Calculated properties

crystal & symmetry & theory & remark & result \\
\hline
V4(P4O13)(PO4)(P2O7) & P-1 & r2SCAN+U & - & theoretical least direct gap 0.29 eV \\
AuAg5F8 & I-4, No. 82 & DFT-r2SCAN & signs depend on the cell's orientation & piezoelectric strain coefficient (d14) -5.7 pC/N; piezoelectric strain coefficient (d15) -22.3 pC/N; piezoelectric strain coefficient (d31) -13.2 pC/N; piezoelectric strain coefficient (d36) -24.4 pC/N \\